Simulation summary

At the r2SCAN+rVV10 level, SbP2 [P2/m] shows a formation energy from the elements of 0.1 eV/atom.